Calculated properties

Formula; Symmetry; Functional; Remark; Result
HfTi2NbSi4; Pmmm; PET-OMAD-S (machine-learned potential); -; "unit-cell volume 122.3 Å³; number of formula units Z 1; volume per atom 15.28 Å³"
HfPtSe2Te2; C2/m; r2SCAN+rVV10; -; "unit-cell volume (12 atoms) 305.2 Å³; volume per atom 25.43 Å³"
CsPbBr3; P4/mbm; PET-MAD-S 1.6 (machine-learned potential); -; "unit-cell volume 406.6 Å³; number of formula units Z 2"
Mg2AlTaN4; P2/m; hybrid DFT (HSE06); -; "unit-cell volume 78.72 Å³; number of atoms in the cell 8"
La4Sb2O; P21/m; r2SCAN+rVV10; -; unit-cell volume (Z = 2) 422.7 Å³
Fe2(SO4)2(OH)·H2O; P1; r2SCAN+U; -; "unit-cell volume (17 atoms) 177.3 Å³; volume per atom 10.43 Å³"
CFN; Pmmn; rVV10; doubtful; unit-cell volume (Z = 2) 101.2 Å³
SbFeO3; R3m; DFT (r2SCAN); -; "unit-cell volume (hexagonal axes, Z = 3) 195.6 Å³; volume per atom 13.04 Å³"